Tl$_2$CaCdF$_6$ (P4/mmm) by r2SCAN meta-GGA -> r2SCAN gap without SOC 4.37 eV